Calculated properties

Pd5MgCeP2 (P4/mmm)
functional: r2SCAN meta-GGA
ε1 at 633 nm: -9.8
imaginary part of the dielectric constant at a wavelength of 633 nm: 23

CaHI2 (C2/m)
functional: r2SCAN+rVV10
Ca-site Vzz: 0.34 ×10²¹ V/m²
EFG asymmetry parameter η at the Ca site: 0.11
absolute value of eQV_zz/h at the calcium nucleus: 0.338 MHz
max. NQR freq. (Ca): 0.072 MHz
H-site Vzz: 3.24 ×10²¹ V/m²
EFG asymmetry parameter η at the H site: 0.01

InRbAs (C2/m)
functional: r2SCAN+rVV10
hole effective mass at 10° from the a axis: 0.43 m₀
hole eff. mass (b direction): 2.0 m₀
effective hole mass along a direction tilted 10° from the normal to the a–b plane: 2.7 m₀

Fe2Ni9Ga (P4/mmm)
functional: r2SCAN meta-GGA
magnetic moment per atom: 0.97 μB per atom